Calculated properties

monoclinic Ag2CuF6 (P21/c) / r2SCAN / u_rms(F) along a at 298 K 0.147 angstrom / rms displacement of F along the b axis at 298 K 0.142 angstrom / root-mean-square displacement of fluorine along the c axis at 298 K 0.125 angstrom
CaBiRuO6 (P-31c) / r2SCAN / root-mean-square displacement of calcium along the c axis at 298 K 0.080 angstrom / rms displacement of Ca perpendicular to c at 298 K 0.090 angstrom / root-mean-square displacement of bismuth along the c axis at 298 K 0.092 angstrom / rms displacement of Bi perpendicular to c at 298 K 0.067 angstrom / root-mean-square displacement of ruthenium along the c axis at 298 K 0.083 angstrom / rms displacement of Ru perpendicular to c at 298 K 0.064 angstrom
tetragonal RbNaS (P4/nmm) / r²SCAN+rVV10 / root-mean-square displacement of rubidium along the c axis at 298 K 0.144 angstrom / rms displacement of Rb perpendicular to c at 298 K 0.152 angstrom / root-mean-square displacement of sodium along the c axis at 298 K 0.140 angstrom / rms displacement of Na perpendicular to c at 298 K 0.128 angstrom / root-mean-square displacement of sulfur along the c axis at 298 K 0.126 angstrom / rms displacement of S perpendicular to c at 298 K 0.118 angstrom
monoclinic Ba2Co2ClF7 (P21/m) / r²SCAN+U / u_rms(Cl) along a at 298 K 0.123 angstrom / rms displacement of Cl along the b axis at 298 K 0.111 angstrom / root-mean-square displacement of chlorine along the c axis at 298 K 0.099 angstrom / u_rms(F) along a at 298 K 0.133 angstrom / rms displacement of F along the b axis at 298 K 0.129 angstrom / root-mean-square displacement of fluorine along the c axis at 298 K 0.115 angstrom
rhombohedral BaMg3(CO3)4 (R32) / r2SCAN / root-mean-square displacement of barium along the c axis at 298 K 0.099 angstrom / rms displacement of Ba perpendicular to c at 298 K 0.092 angstrom / root-mean-square displacement of magnesium along the c axis at 298 K 0.089 angstrom / rms displacement of Mg perpendicular to c at 298 K 0.081 angstrom / root-mean-square displacement of carbon along the c axis at 298 K 0.088 angstrom / rms displacement of C perpendicular to c at 298 K 0.076 angstrom
CdBr2 (R-3m) / r²SCAN+rVV10 / root-mean-square displacement of cadmium along the c axis at 298 K 0.184 angstrom / rms displacement of Cd perpendicular to c at 298 K 0.125 angstrom / root-mean-square displacement of bromine along the c axis at 298 K 0.145 angstrom / rms displacement of Br perpendicular to c at 298 K 0.135 angstrom
RbVSe2 (Fddd) / r²SCAN+rVV10 / u_rms(Rb) along a at 298 K 0.172 angstrom / rms displacement of Rb along the b axis at 298 K 0.169 angstrom / root-mean-square displacement of rubidium along the c axis at 298 K 0.161 angstrom / u_rms(V) along a at 298 K 0.108 angstrom / rms displacement of V along the b axis at 298 K 0.136 angstrom / root-mean-square displacement of vanadium along the c axis at 298 K 0.139 angstrom
trigonal ordered Ge0.5Si0.5O2 (P3121) / r2SCAN / root-mean-square displacement of germanium along the c axis at 298 K 0.074 angstrom / rms displacement of Ge perpendicular to c at 298 K 0.080 angstrom / root-mean-square displacement of silicon along the c axis at 298 K 0.075 angstrom / rms displacement of Si perpendicular to c at 298 K 0.081 angstrom / root-mean-square displacement of oxygen along the c axis at 298 K 0.102 angstrom / rms displacement of O perpendicular to c at 298 K 0.108 angstrom
tetragonal SrMnSbF (P4/nmm) / r2SCAN / root-mean-square displacement of fluorine along the c axis at 298 K 0.112 angstrom / rms displacement of F perpendicular to c at 298 K 0.107 angstrom
triclinic CaAg2ZnF8 (P-1) / r2SCAN / u_rms(Ag) along a at 298 K 0.107 angstrom / rms displacement of Ag along the b axis at 298 K 0.107 angstrom / root-mean-square displacement of silver along the c axis at 298 K 0.097 angstrom / u_rms(Ca) along a at 298 K 0.137 angstrom / rms displacement of Ca along the b axis at 298 K 0.129 angstrom / root-mean-square displacement of calcium along the c axis at 298 K 0.096 angstrom
monoclinic (VO)2F4·3H2O (C2/c) / r²SCAN+U+rVV10 / u_rms(V) along a at 298 K 0.103 angstrom / rms displacement of V along the b axis at 298 K 0.091 angstrom / root-mean-square displacement of vanadium along the c axis at 298 K 0.087 angstrom / u_rms(O) along a at 298 K 0.128 angstrom / rms displacement of O along the b axis at 298 K 0.123 angstrom / root-mean-square displacement of oxygen along the c axis at 298 K 0.135 angstrom
rhombohedral MgWF6 (R-3) / r²SCAN+U / root-mean-square displacement of magnesium along the c axis at 298 K 0.094 angstrom / rms displacement of Mg perpendicular to c at 298 K 0.109 angstrom / root-mean-square displacement of tungsten along the c axis at 298 K 0.083 angstrom / rms displacement of W perpendicular to c at 298 K 0.096 angstrom / root-mean-square displacement of fluorine along the c axis at 298 K 0.136 angstrom / rms displacement of F perpendicular to c at 298 K 0.134 angstrom
ScGeNbO6 (P42nm) / r2SCAN / root-mean-square displacement of scandium along the c axis at 298 K 0.056 angstrom / rms displacement of Sc perpendicular to c at 298 K 0.075 angstrom / root-mean-square displacement of germanium along the c axis at 298 K 0.051 angstrom / rms displacement of Ge perpendicular to c at 298 K 0.061 angstrom / root-mean-square displacement of niobium along the c axis at 298 K 0.050 angstrom / rms displacement of Nb perpendicular to c at 298 K 0.065 angstrom
monoclinic KNa3WO5 (C2/m) / r2SCAN / u_rms(K) along a at 298 K 0.125 angstrom / rms displacement of K along the b axis at 298 K 0.132 angstrom / root-mean-square displacement of potassium along the c axis at 298 K 0.119 angstrom / u_rms(Na) along a at 298 K 0.123 angstrom / rms displacement of Na along the b axis at 298 K 0.115 angstrom / root-mean-square displacement of sodium along the c axis at 298 K 0.110 angstrom
trigonal Ag2ScAlO4 (P-3m1) / r2SCAN / root-mean-square displacement of oxygen along the c axis at 298 K 0.071 angstrom / rms displacement of O perpendicular to c at 298 K 0.077 angstrom
Na4B2O5 (C2/c) / r2SCAN / u_rms(O) along a at 298 K 0.094 angstrom / rms displacement of O along the b axis at 298 K 0.101 angstrom / root-mean-square displacement of oxygen along the c axis at 298 K 0.122 angstrom
monoclinic RbNdP4O12 (C2/c) / r2SCAN / u_rms(Rb) along a at 298 K 0.225 angstrom / rms displacement of Rb along the b axis at 298 K 0.123 angstrom / root-mean-square displacement of rubidium along the c axis at 298 K 0.131 angstrom / u_rms(Nd) along a at 298 K 0.075 angstrom / rms displacement of Nd along the b axis at 298 K 0.082 angstrom / root-mean-square displacement of neodymium along the c axis at 298 K 0.076 angstrom
hexagonal Y3NiAlS7 (P63) / r2SCAN / root-mean-square displacement of sulfur along the c axis at 298 K 0.087 angstrom / rms displacement of S perpendicular to c at 298 K 0.089 angstrom
monoclinic Sr5CaS6 (C2/m) / r²SCAN+rVV10 / u_rms(S) along a at 298 K 0.092 angstrom / rms displacement of S along the b axis at 298 K 0.092 angstrom / root-mean-square displacement of sulfur along the c axis at 298 K 0.092 angstrom
hexagonal Ba2FeNbO6 (P63/mmc) / r²SCAN+U / root-mean-square displacement of oxygen along the c axis at 298 K 0.085 angstrom / rms displacement of O perpendicular to c at 298 K 0.087 angstrom
orthorhombic Ag3TaTe2Se2 (Cmm2) / r²SCAN+rVV10 / u_rms(Ag) along a at 298 K 0.172 angstrom / rms displacement of Ag along the b axis at 298 K 0.175 angstrom / root-mean-square displacement of silver along the c axis at 298 K 0.178 angstrom / u_rms(Ta) along a at 298 K 0.111 angstrom / rms displacement of Ta along the b axis at 298 K 0.112 angstrom / root-mean-square displacement of tantalum along the c axis at 298 K 0.116 angstrom
PdPtF6 (P21/c) / r2SCAN / u_rms(F) along a at 298 K 0.122 angstrom / rms displacement of F along the b axis at 298 K 0.129 angstrom / root-mean-square displacement of fluorine along the c axis at 298 K 0.126 angstrom
orthorhombic Sr2ZnSbP (Cmc21) / r²SCAN+rVV10 / u_rms(Sr) along a at 298 K 0.104 angstrom / rms displacement of Sr along the b axis at 298 K 0.101 angstrom / root-mean-square displacement of strontium along the c axis at 298 K 0.113 angstrom / u_rms(Zn) along a at 298 K 0.097 angstrom / rms displacement of Zn along the b axis at 298 K 0.127 angstrom / root-mean-square displacement of zinc along the c axis at 298 K 0.115 angstrom
monoclinic HgMoO4 (C2/c) / r2SCAN / u_rms(O) along a at 298 K 0.108 angstrom / rms displacement of O along the b axis at 298 K 0.115 angstrom / root-mean-square displacement of oxygen along the c axis at 298 K 0.113 angstrom
AgCr(PO4)2 (P-1) / r²SCAN+U / u_rms(P) along a at 298 K 0.069 angstrom / rms displacement of P along the b axis at 298 K 0.065 angstrom / root-mean-square displacement of phosphorus along the c axis at 298 K 0.076 angstrom / u_rms(O) along a at 298 K 0.094 angstrom / rms displacement of O along the b axis at 298 K 0.089 angstrom / root-mean-square displacement of oxygen along the c axis at 298 K 0.099 angstrom
tetragonal CuAuAl2Se4 (I-42m) / r2SCAN / root-mean-square displacement of copper along the c axis at 298 K 0.157 angstrom / rms displacement of Cu perpendicular to c at 298 K 0.189 angstrom / root-mean-square displacement of gold along the c axis at 298 K 0.372 angstrom / rms displacement of Au perpendicular to c at 298 K 0.272 angstrom / root-mean-square displacement of aluminum along the c axis at 298 K 0.114 angstrom / rms displacement of Al perpendicular to c at 298 K 0.110 angstrom
trigonal ZnCoIrO6 (P-31c) / r²SCAN+U / root-mean-square displacement of zinc along the c axis at 298 K 0.086 angstrom / rms displacement of Zn perpendicular to c at 298 K 0.082 angstrom / root-mean-square displacement of cobalt along the c axis at 298 K 0.066 angstrom / rms displacement of Co perpendicular to c at 298 K 0.059 angstrom / root-mean-square displacement of iridium along the c axis at 298 K 0.061 angstrom / rms displacement of Ir perpendicular to c at 298 K 0.055 angstrom
kyanite (Al2SiO5) / r2SCAN / u_rms(O) along a at 298 K 0.061 angstrom / rms displacement of O along the b axis at 298 K 0.062 angstrom / root-mean-square displacement of oxygen along the c axis at 298 K 0.059 angstrom
BaFe2Al9 (P6/mmm) / r2SCAN / root-mean-square displacement of barium along the c axis at 298 K 0.082 angstrom / rms displacement of Ba perpendicular to c at 298 K 0.123 angstrom / root-mean-square displacement of iron along the c axis at 298 K 0.070 angstrom / rms displacement of Fe perpendicular to c at 298 K 0.065 angstrom / root-mean-square displacement of aluminum along the c axis at 298 K 0.083 angstrom / rms displacement of Al perpendicular to c at 298 K 0.089 angstrom
orthorhombic Ba5(BO3)3(CN) (C2221) / r2SCAN / u_rms(C) along a at 298 K 0.197 angstrom / rms displacement of C along the b axis at 298 K 0.168 angstrom / root-mean-square displacement of carbon along the c axis at 298 K 0.126 angstrom / u_rms(O) along a at 298 K 0.107 angstrom / rms displacement of O along the b axis at 298 K 0.122 angstrom / root-mean-square displacement of oxygen along the c axis at 298 K 0.125 angstrom
hexagonal La3CuGeSe7 (P63) / r²SCAN+rVV10 / root-mean-square displacement of selenium along the c axis at 298 K 0.097 angstrom / rms displacement of Se perpendicular to c at 298 K 0.094 angstrom
tetragonal ThNBr (P4/nmm) / r²SCAN+rVV10 / root-mean-square displacement of thorium along the c axis at 298 K 0.087 angstrom / rms displacement of Th perpendicular to c at 298 K 0.063 angstrom / root-mean-square displacement of nitrogen along the c axis at 298 K 0.100 angstrom / rms displacement of N perpendicular to c at 298 K 0.069 angstrom / root-mean-square displacement of bromine along the c axis at 298 K 0.103 angstrom / rms displacement of Br perpendicular to c at 298 K 0.106 angstrom